At the PET-OMat-S (machine-learned potential) level, MgSc3Au2 (P4/mmm) shows a unit cell volume of 124.1 Å³ and a number of formula units Z of 1.